DFT results

* Tb/ZnSe (110) Schottky junction: r2SCAN interfacial energy -2.98 J m⁻²